Calculated properties

crystal & functional & shortest distance across [Å] \\
\hline
Bi(0001)/Bi2S3(100) interface & r2SCAN+rVV10 & 3.37 \\